Compound	Space group	Method	Remark	Result
HfZrTiS6	P3m1, trigonal	DFT (PBEsol)	-	unit cell volume 157.4 Å³; number of atoms in the cell 9; volume per atom 17.49 Å³
Zr4Mn3Fe3Ni2	R-3m, rhombohedral	r2SCAN meta-GGA	-	unit cell volume (hexagonal axes, Z = 3) 552.6 Å³
RhPtAl2	Fm-3m	r2SCAN+SOC	-	unit cell volume 220.5 Å³; number of atoms in the cell 16
RuB3	Pmmn, orthorhombic	r2SCAN meta-GGA	-	unit cell volume 134.1 Å³; number of formula units Z 4
MnNi7	Im-3m, cubic	HSE06 hybrid DFT	doubtful	unit cell volume (16 atoms) 188.4 Å³
Nb	Pm-3n, cubic	HISS	-	unit cell volume 147.4 Å³; number of atoms in the cell 8
Fe3PtAl3Si	R3, rhombohedral	r2SCAN meta-GGA	-	unit cell volume (hexagonal axes) 310.6 Å³; number of atoms in the cell 24
CrPdPt4	Pmmm	r2SCAN meta-GGA	-	unit cell volume 89.46 Å³; number of formula units Z 1
NiAs-type ScTe	P6_3/mmc, hexagonal	DFT (PBEsol)	-	unit cell volume (Z = 2) 97.71 Å³; volume per atom 24.43 Å³
Cs2Ca2TeO6	C2/m, monoclinic	r2SCAN meta-GGA	-	unit cell volume (Z = 2) 410.5 Å³
AgLuTe2	P3m1, trigonal	r2SCAN meta-GGA	-	unit cell volume (4 atoms) 123.8 Å³
La2Te2HF	P-6m2, hexagonal	rSCAN	-	unit cell volume 141.8 Å³; number of formula units Z 1
CaLa2AgAu5	Amm2	r2SCAN meta-GGA	-	unit cell volume (Z = 2) 431.7 Å³; volume per atom 23.99 Å³
CrCuInAl	P4mm	PET-OMat-S (machine-learned potential)	not the ground state	unit cell volume (4 atoms) 61.59 Å³; volume per atom 15.40 Å³
Mo2CuBe3	P6_3/mmc, hexagonal	r2SCAN meta-GGA	-	unit cell volume 130.6 Å³; number of atoms in the cell 12
Na2Ga2SSe3	C2, monoclinic	r2SCAN meta-GGA	-	unit cell volume 406.9 Å³; number of formula units Z 2; volume per atom 25.43 Å³
SiSeO	P3_1, trigonal	DFT (PBEsol)	-	unit cell volume 173.8 Å³; number of formula units Z 3
TiCl2	Pc	r2SCAN+U+rVV10	-	unit cell volume 130.1 Å³; number of formula units Z 2
CsLiSnBr6	P312, trigonal	rev-vdW-DF2	-	unit cell volume (Z = 1) 342.8 Å³; volume per atom 38.09 Å³
LiZrIrPb	F-43m, cubic	DFT-LDA	-	unit cell volume (Z = 4) 269.9 Å³; volume per atom 16.87 Å³
Cs3SrTlSn3	C2/m, monoclinic	r2SCAN meta-GGA	-	unit cell volume (32 atoms) 1506 Å³
cubic perovskite AgZnF3	-	HSE06 hybrid DFT	-	unit cell volume 65.35 Å³; number of atoms in the cell 5
Cu2AgAu	Fm-3m, cubic	r2SCAN meta-GGA	-	unit cell volume (Z = 4) 230.7 Å³; volume per atom 14.42 Å³
Heusler Rh2MnSn	-	PET-OMat (a learned potential that was trained on PBE), at its own relaxed structure and not DFT's	-	unit cell volume 249.1 Å³; number of formula units Z 4
SbTe3	P4/mmm, tetragonal	r2SCAN meta-GGA	-	unit cell volume (4 atoms) 127.4 Å³; volume per atom 31.85 Å³
BaLuCuFeO5	P4mm	DFT (PBEsol)	not the ground state	unit cell volume 109.9 Å³; number of atoms in the cell 9
CoNi3Si4	Pm	GFN1-xTB (tight binding)	-	unit cell volume 106.4 Å³; number of atoms in the cell 8
ZrTiWS7	P1, triclinic	r2SCAN+rVV10	-	unit cell volume (60 atoms) 1195 Å³
Ga3B3As4Bi2	P3m1	PET-OMAD-S (machine-learned potential)	-	unit cell volume 243.9 Å³; number of atoms in the cell 12
GeSi3O8	Pmm2, orthorhombic	DFT (PBEsol)	-	unit cell volume 197.7 Å³; number of formula units Z 2
AgCuGa2Se4	Amm2	revTPSS	-	unit cell volume (Z = 2) 373.8 Å³
Ba2Be2O3Te	R32, rhombohedral	DFT (PBE)	-	unit cell volume (hexagonal axes) 517.2 Å³; number of formula units Z 3